First-principles data

Compound & Symmetry & System & Functional & Remark & Result \\
\hline
Bi$_{2}$BaO$_{6}$ & P$\bar{3}$1m & free holes & HSE06+SOC & - & Seebeck coefficient α for a doping density of 1e+18/cm³ at 300 K 791 μV K⁻¹; Seebeck coefficient α for a doping density of 1e+19/cm³ at 300 K 593 μV K⁻¹; Seebeck coefficient α for a doping density of 1e+20/cm³ at 300 K 395 μV K⁻¹; Seebeck coefficient α for a doping density of 1e+21/cm³ at 300 K 202 μV K⁻¹ \\
ordered Ga$_{0.8}$Al$_{0.2}$Sb & R3m & electrons in the conduction band & r2SCAN+SOC & The undoped crystal's own electrons and holes change the coefficient by 10 μV/K or more up to 10¹⁸ per cm³ at 900 K, and the second set's often at heavier doping and lower temperature too. Those values hang on the gap, and on giving electrons and holes the same relaxation time. r2SCAN usually makes a gap too narrow. HSE06 gives these bands a gap of 0.76 eV & Seebeck coefficient α for a doping density of 1e+18/cm³ at 300 K -141 μV K⁻¹; Seebeck coefficient α for a doping density of 1e+19/cm³ at 300 K -131 μV K⁻¹; Seebeck coefficient α for a doping density of 1e+20/cm³ at 300 K -77 μV K⁻¹ \\
SrAlO(BO3) & Pccn & electrons & HSE06+SOC & - & Seebeck coefficient α for a doping density of 1e+18/cm³ at 300 K -405 μV K⁻¹; Seebeck coefficient α for a doping density of 1e+19/cm³ at 300 K -214 μV K⁻¹; Seebeck coefficient α for a doping density of 1e+20/cm³ at 300 K -71 μV K⁻¹ \\
WAl$_{2}$Sr$_{3}$O$_{9}$ & P$\bar{3}$m1 & free holes & r2SCAN+SOC & - & Seebeck coefficient α for a doping density of 1e+18/cm³ at 300 K 594 μV K⁻¹; Seebeck coefficient α for a doping density of 1e+19/cm³ at 300 K 398 μV K⁻¹; Seebeck coefficient α for a doping density of 1e+20/cm³ at 300 K 221 μV K⁻¹; Seebeck coefficient α for a doping density of 1e+21/cm³ at 300 K 123 μV K⁻¹ \\
GeSiO4 & I-4 & electrons & HSE06+SOC & - & Seebeck coefficient α for a doping density of 1e+18/cm³ at 300 K -411 μV K⁻¹; Seebeck coefficient α for a doping density of 1e+19/cm³ at 300 K -220 μV K⁻¹; Seebeck coefficient α for a doping density of 1e+20/cm³ at 300 K -72 μV K⁻¹ \\
C$_{14}$H$_{24}$Ag$_{2}$F$_{4}$O$_{4}$S$_{4}$ & P$\bar{1}$ & free holes & r2SCAN+SOC & - & Seebeck coefficient α for a doping density of 1e+18/cm³ at 300 K 659 μV K⁻¹; Seebeck coefficient α for a doping density of 1e+19/cm³ at 300 K 460 μV K⁻¹; Seebeck coefficient α for a doping density of 1e+20/cm³ at 300 K 263 μV K⁻¹; Seebeck coefficient α for a doping density of 1e+21/cm³ at 300 K 70 μV K⁻¹ \\
half-Heusler SnCoTa & - & electrons in the conduction band & r2SCAN+SOC & The undoped crystal's own electrons and holes change the coefficient by 10 μV/K or more up to 10¹⁸ per cm³ at 900 K, and the second set's often at heavier doping and lower temperature too. Those values hang on the gap, and on giving electrons and holes the same relaxation time. HSE06 gives these bands a gap of 1.44 eV & Seebeck coefficient α for a doping density of 1e+18/cm³ at 300 K -602 μV K⁻¹; Seebeck coefficient α for a doping density of 1e+19/cm³ at 300 K -405 μV K⁻¹; Seebeck coefficient α for a doping density of 1e+20/cm³ at 300 K -215 μV K⁻¹; Seebeck coefficient α for a doping density of 1e+21/cm³ at 300 K -75 μV K⁻¹ \\
Sr2ZnAsN & P21/m & electrons & r2SCAN+SOC & The undoped crystal's own electrons and holes change the coefficient by 10 μV/K or more up to 10¹⁸ per cm³ at 900 K, and the second set's often at heavier doping and lower temperature too. Those values hang on the gap, and on giving electrons and holes the same relaxation time. r2SCAN usually makes a gap too narrow & Seebeck coefficient α for a doping density of 1e+18/cm³ at 300 K -593 μV K⁻¹; Seebeck coefficient α for a doping density of 1e+19/cm³ at 300 K -396 μV K⁻¹; Seebeck coefficient α for a doping density of 1e+20/cm³ at 300 K -205 μV K⁻¹; Seebeck coefficient α for a doping density of 1e+21/cm³ at 300 K -58 μV K⁻¹ \\
Pt$_{2}$LuB & P6$_{2}$22 & electrons in the conduction band & r2SCAN+SOC & The undoped crystal's own electrons and holes change the coefficient by 10 μV/K or more up to 10²⁰ per cm³ at 300 K, up to 10²¹ at 600 K and up to 10²¹ at 900 K, and the second set's often at heavier doping and lower temperature too. Those values, of which some even have their sign reversed, hang on the overlap, and on giving electrons and holes the same relaxation time. r2SCAN can close a real gap. HSE06 gives these bands no gap & Seebeck coefficient α for a doping density of 1e+18/cm³ at 300 K 14 μV K⁻¹; Seebeck coefficient α for a doping density of 1e+19/cm³ at 300 K 13 μV K⁻¹; Seebeck coefficient α for a doping density of 1e+20/cm³ at 300 K 10 μV K⁻¹; Seebeck coefficient α for a doping density of 1e+21/cm³ at 300 K -31 μV K⁻¹ \\
GaLaSr$_{2}$O$_{5}$ & Fmmm & electrons in the conduction band & HSE06+SOC & - & Seebeck coefficient α for a doping density of 1e+18/cm³ at 300 K -611 μV K⁻¹; Seebeck coefficient α for a doping density of 1e+19/cm³ at 300 K -414 μV K⁻¹; Seebeck coefficient α for a doping density of 1e+20/cm³ at 300 K -233 μV K⁻¹; Seebeck coefficient α for a doping density of 1e+21/cm³ at 300 K -78 μV K⁻¹ \\
lead(IV) oxide & C2/m & electrons in the conduction band & r2SCAN+SOC & The undoped crystal's own electrons and holes change the coefficient by 10 μV/K or more up to 10¹⁸ per cm³ at 300 K, up to 10¹⁹ at 600 K and up to 10¹⁹ at 900 K, and the second set's often at heavier doping and lower temperature too. Those values hang on the gap, and on giving electrons and holes the same relaxation time. r2SCAN usually makes a gap too narrow. HSE06 gives these bands a gap of 0.77 eV & Seebeck coefficient α for a doping density of 1e+18/cm³ at 300 K -163 μV K⁻¹; Seebeck coefficient α for a doping density of 1e+19/cm³ at 300 K -122 μV K⁻¹; Seebeck coefficient α for a doping density of 1e+20/cm³ at 300 K -32 μV K⁻¹ \\
Bi$_{2}$Ca$_{2}$O$_{7}$ & Imma & electrons in the conduction band & r2SCAN+SOC & The undoped crystal's own electrons and holes change the coefficient by 10 μV/K or more up to 10¹⁸ per cm³ at 900 K, and the second set's often at heavier doping and lower temperature too. Those values hang on the gap, and on giving electrons and holes the same relaxation time. r2SCAN usually makes a gap too narrow. HSE06 gives these bands a gap of 1.93 eV & Seebeck coefficient α for a doping density of 1e+18/cm³ at 300 K -339 μV K⁻¹; Seebeck coefficient α for a doping density of 1e+19/cm³ at 300 K -156 μV K⁻¹; Seebeck coefficient α for a doping density of 1e+20/cm³ at 300 K -44 μV K⁻¹ \\
tetragonal Ruddlesden-Popper Hf$_{2}$Sr$_{3}$O$_{7}$ & I4/mmm & free holes & HSE06+SOC & - & Seebeck coefficient α for a doping density of 1e+18/cm³ at 300 K 619 μV K⁻¹; Seebeck coefficient α for a doping density of 1e+19/cm³ at 300 K 421 μV K⁻¹; Seebeck coefficient α for a doping density of 1e+20/cm³ at 300 K 229 μV K⁻¹; Seebeck coefficient α for a doping density of 1e+21/cm³ at 300 K 99 μV K⁻¹ \\
beta-dipotassium ditelluride & - & electrons in the conduction band & HSE06+SOC & - & Seebeck coefficient α for a doping density of 1e+18/cm³ at 300 K -389 μV K⁻¹; Seebeck coefficient α for a doping density of 1e+19/cm³ at 300 K -201 μV K⁻¹; Seebeck coefficient α for a doping density of 1e+20/cm³ at 300 K -68 μV K⁻¹ \\
InMg$_{2}$SbO$_{6}$ & R3 & free holes & HSE06+SOC & - & Seebeck coefficient α for a doping density of 1e+18/cm³ at 300 K 800 μV K⁻¹; Seebeck coefficient α for a doping density of 1e+19/cm³ at 300 K 601 μV K⁻¹; Seebeck coefficient α for a doping density of 1e+20/cm³ at 300 K 403 μV K⁻¹; Seebeck coefficient α for a doping density of 1e+21/cm³ at 300 K 207 μV K⁻¹ \\
WSb2O6 & P-1 & holes & HSE06+SOC & - & Seebeck coefficient α for a doping density of 1e+18/cm³ at 300 K 602 μV K⁻¹; Seebeck coefficient α for a doping density of 1e+19/cm³ at 300 K 405 μV K⁻¹; Seebeck coefficient α for a doping density of 1e+20/cm³ at 300 K 213 μV K⁻¹; Seebeck coefficient α for a doping density of 1e+21/cm³ at 300 K 67 μV K⁻¹ \\
TiCuNaS$_{3}$ & Pnma & free holes & HSE06+SOC & - & Seebeck coefficient α for a doping density of 1e+18/cm³ at 300 K 562 μV K⁻¹; Seebeck coefficient α for a doping density of 1e+19/cm³ at 300 K 364 μV K⁻¹; Seebeck coefficient α for a doping density of 1e+20/cm³ at 300 K 173 μV K⁻¹; Seebeck coefficient α for a doping density of 1e+21/cm³ at 300 K 22 μV K⁻¹ \\
Cu$_{6}$La$_{4}$CaS$_{10}$ & P$\bar{1}$ & electrons in the conduction band & r2SCAN+SOC & - & Seebeck coefficient α for a doping density of 1e+18/cm³ at 300 K -616 μV K⁻¹; Seebeck coefficient α for a doping density of 1e+19/cm³ at 300 K -419 μV K⁻¹; Seebeck coefficient α for a doping density of 1e+20/cm³ at 300 K -232 μV K⁻¹; Seebeck coefficient α for a doping density of 1e+21/cm³ at 300 K -85 μV K⁻¹ \\
Cu$_{2}$Ba$_{2}$S$_{3}$ & C2/m & electrons in the conduction band & r2SCAN+SOC & The undoped crystal's own electrons and holes change the coefficient by 10 μV/K or more up to 10¹⁹ per cm³ at 900 K, and the second set's often at heavier doping and lower temperature too. Those values hang on the gap, and on giving electrons and holes the same relaxation time. r2SCAN usually makes a gap too narrow. HSE06 gives these bands a gap of 1.49 eV & Seebeck coefficient α for a doping density of 1e+18/cm³ at 300 K -448 μV K⁻¹; Seebeck coefficient α for a doping density of 1e+19/cm³ at 300 K -254 μV K⁻¹; Seebeck coefficient α for a doping density of 1e+20/cm³ at 300 K -94 μV K⁻¹; Seebeck coefficient α for a doping density of 1e+21/cm³ at 300 K -22 μV K⁻¹ \\
ordered BeSn$_{0.5}$Ge$_{0.5}$As$_{2}$ & I$\bar{4}$ & electrons in the conduction band & HSE06+SOC & - & Seebeck coefficient α for a doping density of 1e+18/cm³ at 300 K -446 μV K⁻¹; Seebeck coefficient α for a doping density of 1e+19/cm³ at 300 K -257 μV K⁻¹; Seebeck coefficient α for a doping density of 1e+20/cm³ at 300 K -113 μV K⁻¹; Seebeck coefficient α for a doping density of 1e+21/cm³ at 300 K -43 μV K⁻¹ \\
SnZnY & P6$_{3}$/mmc & free holes & r2SCAN+SOC & The undoped crystal's own electrons and holes change the coefficient by 10 μV/K or more up to 10²¹ per cm³ at 300 K, up to 10²¹ at 600 K and up to 10²¹ at 900 K, and the second set's often at heavier doping and lower temperature too. Those values, of which some even have their sign reversed, hang on the overlap, and on giving electrons and holes the same relaxation time. r2SCAN can close a real gap. HSE06 gives these bands no gap & Seebeck coefficient α for a doping density of 1e+18/cm³ at 300 K -14 μV K⁻¹; Seebeck coefficient α for a doping density of 1e+19/cm³ at 300 K -14 μV K⁻¹; Seebeck coefficient α for a doping density of 1e+20/cm³ at 300 K -13 μV K⁻¹ \\
RhSnSbO6 & P42nm & holes & r2SCAN+SOC & The undoped crystal's own electrons and holes change the coefficient by 10 μV/K or more up to 10¹⁸ per cm³ at 900 K, and the second set's often at heavier doping and lower temperature too. Those values hang on the gap, and on giving electrons and holes the same relaxation time. r2SCAN usually makes a gap too narrow. HSE06 gives these bands a gap of 2.65 eV; The holes are so heavy that they may hop rather than move in bands, which the calculation assumes & Seebeck coefficient α for a doping density of 1e+18/cm³ at 300 K 794 μV K⁻¹; Seebeck coefficient α for a doping density of 1e+19/cm³ at 300 K 595 μV K⁻¹; Seebeck coefficient α for a doping density of 1e+20/cm³ at 300 K 397 μV K⁻¹; Seebeck coefficient α for a doping density of 1e+21/cm³ at 300 K 203 μV K⁻¹ \\
C$_{10}$H$_{8}$CdCl$_{2}$N$_{2}$ & Pban & free holes & r2SCAN+SOC & - & Seebeck coefficient α for a doping density of 1e+18/cm³ at 300 K 681 μV K⁻¹; Seebeck coefficient α for a doping density of 1e+19/cm³ at 300 K 483 μV K⁻¹; Seebeck coefficient α for a doping density of 1e+20/cm³ at 300 K 284 μV K⁻¹; Seebeck coefficient α for a doping density of 1e+21/cm³ at 300 K 91 μV K⁻¹ \\
GaInSr$_{2}$O$_{5}$ & Cmc2$_{1}$ & electrons in the conduction band & r2SCAN+SOC & - & Seebeck coefficient α for a doping density of 1e+18/cm³ at 300 K -351 μV K⁻¹; Seebeck coefficient α for a doping density of 1e+19/cm³ at 300 K -166 μV K⁻¹; Seebeck coefficient α for a doping density of 1e+20/cm³ at 300 K -47 μV K⁻¹ \\